Calculated properties

Within strained cells' levels (r2SCAN, without spin-orbit coupling), BeCdSi2P4 in I-4 is found to have an electrons' deformation potential of 1.9 eV. SrLa2O4 in Fd-3m was studied in strained cells' levels (r2SCAN, without spin-orbit coupling), where its electrons' deformation potential equals 2.3 eV. mercury sulfide (HgS) in Pnma (temperature: 600, bands: hse06, carriers: electrons, doping: 19) was studied in strained cells' levels (r2SCAN, without spin-orbit coupling), where its electrons' deformation potential equals 2.2 eV.